Calculations on CaVS3 (Pnma) with r²SCAN+rVV10 yield a volume of the conventional unit cell of 376.2 Å³ and a number of formula units Z of 4.
With r²SCAN+rVV10, we obtain for monoclinic Ni2InSb3 (P2) a volume of the unit cell (72 atoms) of 1632 Å³.
With AM05, we obtain for tetragonal WCoCu (I4mm) a volume of the unit cell (Z = 2) of 73.56 Å³.
With r²SCAN, we obtain for rhombohedral LiTi6N7 (R-3) a unit cell volume (hexagonal axes) of 391.4 Å³ and a number of atoms in the cell of 42.
With WC, we obtain for MoCuAl4 (I4/mmm) a cell volume of 210.9 Å³ and a number of atoms in the cell of 12.
With MACE-MPA-0 (machine-learned potential), we obtain for tetragonal Al2Ir (I41/amd) a unit cell volume (12 atoms) of 189.1 Å³.
With r²SCAN+rVV10, we obtain for InBr3 (C2/m) a volume of the conventional unit cell of 494.7 Å³ and a number of formula units Z of 4.
Calculations on orthorhombic SiGe7 (Pmm2) with LDA yield a volume of the unit cell of 172.1 Å³ and a number of formula units Z of 1.
Calculations on Ag3Cu3Sn2 (Pm) with PET-OMat-S (machine-learned potential) yield a unit cell volume of 136.4 Å³, a number of atoms in the cell of 8 and a volume per atom of 17.05 Å³.
With r²SCAN+rVV10, we obtain for tetragonal HfNiAs2 (P42/mmc) a unit cell volume (8 atoms) of 135.2 Å³.
Calculations on monoclinic CrTc2O2F7 (C2/c) with r²SCAN+U yield a cell volume of 605.8 Å³ and a number of atoms in the cell of 48.
Calculations on orthorhombic Mn4FeGe (Cmmm) with r²SCAN yield a cell volume V of 160.1 Å³ and a number of formula units Z of 2.
Calculations on tetragonal MoPd6Al (P4/mmm) with GGA-PBEsol yield a volume of the unit cell (Z = 1) of 115.4 Å³.
Calculations on tetragonal Sc3Ir2Zn (P4/mmm) with GGA-PBEsol yield a volume of the unit cell (6 atoms) of 100.6 Å³.
Calculations on Bi2Cd3OF10 (R-3m) with r²SCAN+rVV10 yield a unit cell volume (hexagonal axes) of 2636 Å³, a number of formula units Z of 12 and a volume per atom of 13.73 Å³.
With r²SCAN+rVV10, we obtain for hexagonal PbNbSe2 (P63/mmc) a conventional cell volume (8 atoms) of 193.8 Å³.
With r²SCAN, we obtain for cubic Ti6ZnSn (Pm-3) a volume of the unit cell (8 atoms) of 135.6 Å³.
With r²SCAN, we obtain for MgHf3Pt2 (Pmc21) a unit cell volume (Z = 2) of 239.6 Å³.
With rev-vdW-DF2, we obtain for Bi4SnTe7 (P-3m1) a volume of the unit cell (12 atoms) of 412.8 Å³.
With r²SCAN+D3(BJ)-ATM, we obtain for tetragonal YRh2Zn2 (P4/mbm) a cell volume V of 158.4 Å³ and a number of formula units Z of 2.
Calculations on MgCd3Se4 (C2/m) with HSE yield a volume of the conventional unit cell (16 atoms) of 358.3 Å³.
Calculations on rhombohedral InGaAsSb (R3m) with PET-OMat-S (machine-learned potential) yield a unit cell volume (hexagonal axes, 12 atoms) of 357.6 Å³.
Calculations on monoclinic Co7Ni2Ir (C2/m) with r²SCAN yield a volume of the unit cell (Z = 2) of 224.0 Å³.
With PBE+U, we obtain for Mn2CuF6 (P42/mnm) a volume of the conventional unit cell of 233.5 Å³, a number of atoms in the cell of 18 and a volume per atom of 12.97 Å³.